- Ge/In0.125Ga0.875As0.5625P0.4375 interface on a (110) GaAs substrate: HSE06 with spin–orbit coupling valence band step from In0.125Ga0.875As0.5625P0.4375 to Ge 0.723 eV, calculated band gap E_g of Ge 0.711 eV, calculated band gap E_g of In0.125Ga0.875As0.5625P0.4375 1.527 eV
- Ge/AlGaAs (Al content 68.75%) interface on a (110) GaAs substrate: HSE06 with spin–orbit coupling valence band step from Al0.6875Ga0.3125As to Ge 1.044 eV, calculated band gap E_g of Ge 0.711 eV, calculated band gap E_g of Al0.6875Ga0.3125As 1.950 eV
- GaN/InGaN (In content 25%) interface on a (0001) GaN substrate: HSE06 with spin–orbit coupling (remark: this method failed a lab check: barrier for holes) valence band step from In0.25Ga0.75N to GaN -0.267 eV
- In0.1875Al0.375Ga0.4375N/GaN interface on a (0001) GaN substrate: HSE06 with spin–orbit coupling (remark: this method failed a lab check: barrier for holes) valence band step from GaN to In0.1875Al0.375Ga0.4375N -0.0753 eV